Simulation summary

Compound & Space group & System & Theory & Result \\
\hline
AlInSe$_{6}$Zn$_{3}$ & R3 & - & r2SCAN+rVV10 shifted to the HSE06 gap & ordinary refractive index at 589 nm 2.65; refractive index n$_{c}$ at 589 nm 2.69 \\
Mg3MoN4 & Pmn21 & N on Mo's site, in equilibrium with the phases into which the crystal would decompose & r2SCAN with HSE06 band edges & ΔE$_{f}$(q = +3) with the Fermi energy at the VBM 3.72 eV; ΔE$_{f}$(q = +2) with the Fermi energy at the VBM 4.81 eV; ΔE$_{f}$(q = 0) with the Fermi energy at the VBM 7.92 eV; ΔE$_{f}$(q = -1) with the Fermi energy at the VBM 10.46 eV \\
FrInPb & P4/nmm & - & DFT-r2SCAN & nearest-neighbour In–Pb distance 3.13 angstrom; nearest-neighbour Fr–Pb distance 3.89 angstrom \\
Cu$_{2}$EuSn$_{2}$ & C2/m & (100) surface, Sn-terminated, with Cu beneath & DFT-r2SCAN & work function Φ 4.5 eV \\